DFT results

* Ca2LaMg5 [I4/mmm, No. 139]: r2SCAN meta-GGA (remark: metallic, and in good metals electrons carry most of the heat) B/G 1.79, longitudinal elastic wave velocity (vl) 4.71 km/s, transverse speed of sound 2.66 km/s, average sound velocity 2.96 km/s, Debye temperature 287 K, κph,min 0.59 W/m·K
* Ti6GaSi [P-6m2]: r2SCAN meta-GGA (remark: metallic, and in good metals electrons carry most of the heat) B/G 3.44, longitudinal elastic wave velocity (vl) 6.05 km/s, transverse speed of sound 2.77 km/s, average sound velocity 3.12 km/s, Debye temperature 370 K, κph,min 1.0 W/m·K
* MgZr2Cu2 [P42/mnm, No. 136]: r2SCAN meta-GGA (remark: metallic, and in good metals electrons carry most of the heat) B/G 2.64, longitudinal elastic wave velocity (vl) 5.08 km/s, transverse speed of sound 2.55 km/s, average sound velocity 2.86 km/s, Debye temperature 325 K, κph,min 0.83 W/m·K
* CaNi5B2 [Immm, No. 71]: r2SCAN meta-GGA (remark: metallic, and in good metals electrons carry most of the heat) B/G 2.03, longitudinal elastic wave velocity (vl) 6.39 km/s, transverse speed of sound 3.48 km/s, average sound velocity 3.88 km/s, Debye temperature 519 K, κph,min 1.5 W/m·K
* C8H8N4O2S [Cc, No. 9]: r²SCAN+rVV10 B/G 1.64, longitudinal elastic wave velocity (vl) 3.45 km/s, transverse speed of sound 2.00 km/s, average sound velocity 2.22 km/s, Debye temperature 307 K, κph,min 0.89 W/m·K
* Ti4AlN2 [Cmcm, No. 63]: r2SCAN meta-GGA (remark: metallic, and in good metals electrons carry most of the heat) B/G 1.54, longitudinal elastic wave velocity (vl) 8.58 km/s, transverse speed of sound 5.06 km/s, average sound velocity 5.61 km/s, Debye temperature 719 K, κph,min 1.9 W/m·K
* MnGaAlO4 [Cmcm, No. 63]: r²SCAN+U B/G 2.85, longitudinal elastic wave velocity (vl) 6.94 km/s, transverse speed of sound 3.39 km/s, average sound velocity 3.81 km/s, Debye temperature 506 K, κph,min 1.5 W/m·K
* Y2O2Se [P63/mmc]: r2SCAN meta-GGA B/G 1.83, longitudinal elastic wave velocity (vl) 6.10 km/s, transverse speed of sound 3.43 km/s, average sound velocity 3.81 km/s, Debye temperature 439 K, κph,min 1.1 W/m·K
* Sc4Co3Al16 [P4/mmm, No. 123]: r2SCAN meta-GGA (remark: metallic, and in good metals electrons carry most of the heat) B/G 1.46, longitudinal elastic wave velocity (vl) 7.60 km/s, transverse speed of sound 4.55 km/s, average sound velocity 5.03 km/s, Debye temperature 592 K, κph,min 1.5 W/m·K
* IrVTe4 [Cm, No. 8]: r²SCAN+rVV10 (remark: metallic, and in good metals electrons carry most of the heat) B/G 2.00, longitudinal elastic wave velocity (vl) 2.91 km/s, transverse speed of sound 1.60 km/s, average sound velocity 1.78 km/s, Debye temperature 181 K, κph,min 0.39 W/m·K
* BaNb2V2O11 [R-3m, No. 166]: r2SCAN meta-GGA B/G 2.21, longitudinal elastic wave velocity (vl) 6.12 km/s, transverse speed of sound 3.25 km/s, average sound velocity 3.63 km/s, Debye temperature 432 K, κph,min 1.1 W/m·K
* FeSn2V3(PO4)6 [P1, No. 1]: r²SCAN+U B/G 1.06, longitudinal elastic wave velocity (vl) 5.48 km/s, transverse speed of sound 3.54 km/s, average sound velocity 3.89 km/s, Debye temperature 494 K, κph,min 1.3 W/m·K
* Cu(HSeO3)2 [P21/c, No. 14]: r2SCAN meta-GGA B/G 1.91, longitudinal elastic wave velocity (vl) 3.87 km/s, transverse speed of sound 2.15 km/s, average sound velocity 2.39 km/s, Debye temperature 306 K, κph,min 0.84 W/m·K
* Mo2FePt [P4/mmm, No. 123]: r2SCAN meta-GGA (remark: metallic, and in good metals electrons carry most of the heat) B/G 1.95, longitudinal elastic wave velocity (vl) 5.60 km/s, transverse speed of sound 3.09 km/s, average sound velocity 3.44 km/s, Debye temperature 423 K, κph,min 1.1 W/m·K
* Ti2Nb6Mo [P-1]: r2SCAN meta-GGA (remark: metallic, and in good metals electrons carry most of the heat) B/G 3.81, longitudinal elastic wave velocity (vl) 5.31 km/s, transverse speed of sound 2.34 km/s, average sound velocity 2.64 km/s, Debye temperature 303 K, κph,min 0.83 W/m·K
* C6H5Cl3Se [P-1, No. 2]: r²SCAN+rVV10 B/G 2.00, longitudinal elastic wave velocity (vl) 3.16 km/s, transverse speed of sound 1.73 km/s, average sound velocity 1.93 km/s, Debye temperature 242 K, κph,min 0.65 W/m·K